Calculated properties

| Compound | Theory | Remark | Cahill-Pohl minimum thermal conductivity at 300 K [W/(m K)] | Cahill-Pohl minimum thermal conductivity at high temperature [W/(m K)] | Longitudinal speed of sound [km/s] | Transverse speed of sound [km/s] |
|---|---|---|---|---|---|---|
| amorphous Al₂O₃–Ta₂O₅ (51 mol% Al₂O₃, 49 mol% Ta₂O₅) | r²SCAN+rVV10 | a learned potential made the glass | 0.94 | 1.0 | 4.89 | 2.69 |